Calculated properties

| Formula | Symmetry | Case | Method | Remark | Result |
|---|---|---|---|---|---|
| GaNdBaO$_4$ | P2$_1$2$_1$2$_1$ | Mg$_{Ga}$ | r2SCAN with HSE06 band edges | - | ZPL energy for electron capture by the 0 charge state 4.31 eV; E$_{rel}$ (e⁻ capture at q = 0) 1.31 eV; ⟨ħω⟩ (e⁻ capture, initial q = 0) 49 meV; lower bound to the Huang-Rhys S factor for electron capture at a centre in charge state 0 26.4; classical barrier for electron capture by multiphonon emission at a center of charge 0 1.72 eV; E$_{em}$ (radiative e⁻ capture, initial charge 0) 3.00 eV |
| MgCu$_2$SiSe$_3$S | Cm | - | r²SCAN | - | n for E ∥ (θ = 84° from z, φ = 180° from x) 2.567; refractive index for light polarized along the b axis 2.600; n for E ∥ (θ = 6° from z, φ = 0° from x) 2.703 |
| KTlInTiCl6 | R3 | +2% biaxial strain in the (11-20) plane | r²SCAN | - | maximum site-projected spin moment 0.871 μ_B; E(ε) − E(0) -0.013 meV atom⁻¹; mean in-plane stress σ$_∥$ (positive = tensile) 0.290 GPa |
| TiAg$_3$Y$_3$Se$_8$ | R$\bar{3}$m | - | r2SCAN+rVV10 | - | stiffness coefficient c$_{11}$ 110 GPa; stiffness coefficient c$_{12}$ 38.8 GPa; stiffness coefficient c$_{13}$ 42.3 GPa; stiffness coefficient c$_{33}$ 72.2 GPa; stiffness coefficient c$_{44}$ 9.3 GPa; stiffness coefficient c$_{14}$ -4.0 GPa |
| BeZn3S2Se2 | Cmm2 | -0.5% biaxial strain in the (001) plane | DD-PBE0 | - | calculated minimum vertical band gap 3.380 eV |
| dialuminum triselenide | I4$_1$md | - | r2SCAN+rVV10 | - | Pugh's ratio B/G 1.61; speed of sound (longitudinal) 3.91 km/s; shear-wave speed c$_s$ 2.28 km/s; Debye-averaged speed of sound 2.52 km/s; Debye temperature (Θ$_D$) 250 K; amorphous limit of the lattice thermal conductivity 0.52 W/mK |
| glassy Se$_{21}$Te$_{79}$ | - | - | r2SCAN+rVV10 | a learned potential made the glass; its conductivities tend to be high | Cahill-Pohl lower limit to the thermal conductivity at 300 K 0.22 W/mK; glass-limit thermal conductivity from Cahill's formula for T ≫ Θ$_D$ 0.23 W/mK; longitudinal acoustic velocity 2.11 km/s; shear wave velocity 1.11 km/s |
| C₈H₇CoNO₅ | P-1 | - | r2SCAN+rVV10 | - | layer exfoliation energy 26.3 meV/Å^2; exfoliation energy 52 meV atom⁻¹; ionization potential (IP) of the isolated layer 4.64 eV; single-layer electron affinity 2.73 eV |
| BeCo$_2$Ti | Fm$\bar{3}$m | - | a learned potential, harmonic, on a structure that the potential relaxed and DFT didn't | - | minimum optical mode frequency at Γ from a machine-learning force field (MLFF, imaginary modes negative) 269 cm^-1; highest zone-centre mode wavenumber from an ML force field neglecting LO/TO splitting 430 cm^-1; lowest vibrational wavenumber among modes that double the unit cell (machine-learned force field, negative when imaginary) 154 cm^-1; imaginary soft-mode frequency from an ML potential (most negative value, 0 if none) 0 cm^-1; MLIP maximum phonon frequency 484 cm^-1; mean phonon frequency ⟨ω⟩ (MLIP) 288 cm^-1 |
| Sn$_2$WSSe$_5$ | P3m1 | - | rVV10 | - | lowest optical-branch frequency at the BZ center (negative for an imaginary mode) 19.79 cm^-1 |
| AgB$_{12}$H$_{12}$ | P$\bar{1}$ | - | HSE | - | largest sphere-integrated Ag moment magnitude 0.30 μ_B |
| Al$_7$Sr$_6$O$_{16}$ | I$\bar{4}$3d | - | r²SCAN | - | DOS-weighted average phonon frequency ω$_{av}$ 387 cm^-1; Θ$_D$ from the first moment of the phonon DOS 742 K; largest phonon band gap 185 cm^-1; vibrational energy at 0 K 71.9 meV atom⁻¹; c$_v$ at 298 K 0.549 J/(g K) |
| La$_2$Ag$_2$ON$_3$ | Pm | - | LDA+U | - | DOS within ~0.2 eV of E$_F$ 0.519 states/eV per atom |
| PdPbF$_4$ | I4/mcm | - | r2SCAN with spin–orbit coupling | The undoped crystal's own electrons and holes change the coefficient by 10 μV/K or more up to 10¹⁹ per cm³ at 900 K, and the second set's often at heavier doping and lower temperature too. Those values, of which some even have their sign reversed, hang on the gap, and on giving electrons and holes the same relaxation time. r2SCAN usually makes a gap too narrow. HSE06 gives these bands a gap of 2.87 eV; The holes are so heavy that they may hop rather than move in bands, which the calculation assumes | intrinsic a-axis conductivity normalised by the relaxation time τ at 900 K 0.0043 ×10¹⁸ per Ω m s; σ$_{cc}$/τ at zero doping and T = 900 K 0.0081 ×10¹⁸ per Ω m s |
| ZnPt$_3$Mg$_2$ | P$\bar{3}$m1 | - | r²SCAN | - | Bader volume averaged over Mg sites 4.9 Å³; Bader volume averaged over Pt sites 23.0 Å³; Bader volume averaged over Zn sites 10.8 Å³ |
| zinc monosulfide | F$\bar{4}$3m | Si$_{i}$ migration, zinc-blende, net charge +4 | HSE | In r2SCAN a form with the displaced host atom further from the guest, or the host further rearranged, lies up to 0.5 eV below the lowest compact form | barrier to long-range migration in three dimensions 2.34 eV |
| GaMnBi$_2$O$_6$ | P1 | - | r2SCAN+U | - | Pugh's ratio B/G 2.05; speed of sound (longitudinal) 4.46 km/s; shear-wave speed c$_s$ 2.43 km/s; Debye-averaged speed of sound 2.71 km/s; Debye temperature (Θ$_D$) 348 K; amorphous limit of the lattice thermal conductivity 0.97 W/mK |
| SnBaO$_2$ | P2$_1$/c | - | r²SCAN | - | stiffness coefficient c$_{46}$ -2.3 GPa |
| ZrHfCTe | P$\bar{3}$m1 | - | r²SCAN | - | product of resistivity and electron mean free path along the least favourable axis 40.1 ×10⁻¹⁶ Ω m² |
| La2AuIn | P4/mmm | - | r²SCAN | - | stiffness coefficient c$_{11}$ 78.6 GPa; stiffness coefficient c$_{12}$ 44.4 GPa; stiffness coefficient c$_{13}$ 52.2 GPa; stiffness coefficient c$_{33}$ 82.2 GPa; stiffness coefficient c$_{44}$ 24.2 GPa; stiffness coefficient c$_{66}$ 28.9 GPa |
| cubic La$_2$O$_3$(110) with an YAg(110) overlayer | - | - | r2SCAN+rVV10 with HSE06 band edges | this method failed a lab check: a barrier's change between two metals on one substrate | electron Schottky barrier 0.403 eV; hole Schottky barrier 4.51 eV |
| antiperovskite AlEr$_3$C | - | conduction-band electrons | HSE | - | 300 K Seebeck coefficient when doped to 1e+18 carriers per cubic centimeter -29 μV/K; 300 K Seebeck coefficient when doped to 1e+19 carriers per cubic centimeter -30 μV/K; 300 K Seebeck coefficient when doped to 1e+20 carriers per cubic centimeter -36 μV/K; 300 K Seebeck coefficient when doped to 1e+21 carriers per cubic centimeter -23 μV/K |
| ZrMnCo4Ga2 | R-3m | - | r²SCAN | - | incompressibility 180 GPa |
| BeHCl | Cmc2$_1$ | - | r2SCAN+rVV10 | - | unsigned quadrupole coupling constant (QCC) of H 0.102 MHz; highest nuclear quadrupole resonance frequency of hydrogen 0.084 MHz; electric field gradient V$_{zz}$ at Cl -10.5 ×10²¹ V/m²; EFG asymmetry parameter η at the Cl site 0.82; unsigned quadrupole coupling constant (QCC) of Cl 20.7 MHz; highest nuclear quadrupole resonance frequency of chlorine 11.4 MHz |